Calculated properties

According to MS2, InSb4Se7 in P-3m1 (on the lattice of InSb4Te7) has a mean density of states in a window of roughly ±0.4 eV centred on E_F of 0.272 states/eV per atom.
At the r2SCAN+U shifted to the HSE06 gap level, CsMnCr2O8 in P-1 shows a long-wavelength refractive index of 2.04, a high-frequency relative permittivity of 4.18, a refractive index at 589 nm of 2.15, an optical anisotropy Δn in the long-wavelength limit of 0.049, a birefringence value (Δn) at λ = 589 nm of 0.072 and a ν_d of 12.
At the r2SCAN+rVV10 level, C2H8Cl5Hg2N in P2_1/c shows a principal component of the electric field gradient at the nitrogen site of 1.85 ×10²¹ V/m², a (V_xx − V_yy)/V_zz at the N site of 0.93, a magnitude of e²qQ/h at the N site of 0.917 MHz and a highest-frequency N NQR line of 0.900 MHz.
According to DFT (r2SCAN), Na5Gd4Si4O16F in I-4 has a maximum phonon frequency of 1031 cm^-1, a highest long-wavelength LO phonon frequency ω_LO of 1025 cm^-1, a DOS-weighted average phonon frequency ω_av of 380 cm^-1, a Debye characteristic temperature from the first moment of the phonon spectrum of 729 K, a maximum phonon gap width Δω_max of 281 cm^-1 and a phonon zero-point energy E_ZP of 70.7 meV atom⁻¹.
At the DFT (r2SCAN) level, Hf2ZrVN4 in Pmmm (at 12 GPa) shows a net magnetization of 0.27 μB per atom.
According to r2SCAN+rVV10, amorphous Sb40Ge6Te54 (remark: a learned potential made the glass) has a mass density ρ_m of 5.78 g/cc.
According to DFT (r2SCAN), NbMoGe4 in C2/m has a bulk modulus K of 163 GPa.
According to r2SCAN+rVV10 with HSE06 band edges, MoTe2(0001) (P6_3/mmc) covered by MgBr2(0001) (P-3m1) has a valence band step from the substrate to the film of -2.75 eV and a conduction band step from the substrate to the film of 1.50 eV.
According to DFT (r2SCAN), Sr2RhTeO6 in C2/m has a largest sphere-integrated spin magnetic moment of 0.63 Bohr magnetons.
According to hybrid DFT (HSE06), Mg2Cu3In in Cmmm has a lowest Γ-point phonon frequency excluding acoustic modes (imaginary reported as negative) of 51.54 cm^-1.
At the r2SCAN+U level, U3O6S2 in Amm2 shows an electron occupation of the 6d subshell per uranium atom of 1.8, a centroid of the occupied U 6d PDOS (E_VBM = 0) of -4.57 eV, an electron occupation of the 5f subshell per uranium atom of 2.5, a centroid of the occupied U 5f PDOS (E_VBM = 0) of -2.42 eV, an electron occupation of the 2p subshell per oxygen atom of 4.5 and a centroid of the occupied O 2p PDOS (E_VBM = 0) of -3.92 eV.
According to r2SCAN+rVV10, C8H24O12Si8 in R-3 has a V/N of 10.5 A^3/atom.
At the DFT (r2SCAN) level, ScPdZnIn in F-43m shows a mean atoms-in-molecules (AIM) charge on Sc of 1.52 e, a mean atoms-in-molecules (AIM) charge on Pd of -1.20 e, a mean atoms-in-molecules (AIM) charge on Zn of -0.36 e and a mean atoms-in-molecules (AIM) charge on In of 0.04 e.
According to r2SCAN shifted to the HSE06 gap, Na2TbMoO4(PO4) in Ibca has a refractive index along the a axis at 589 nm of 1.74, an index of refraction for b-polarized light (589 nm) of 1.79 and a refractive index at 589 nm for light polarized along c of 1.75.
According to DFT (r2SCAN), NASICON-type NaTi2(AsO4)3 has a formation energy per atom of -2.09 eV atom⁻¹.
At the DFT (r2SCAN) level, SrNbO2N in P4_2/mcm shows an energy above hull (E_hull) of 71 meV atom⁻¹, an E_coh per atom of 6.22 eV atom⁻¹ and a crystallographic density D_x of 5.72 g/cc.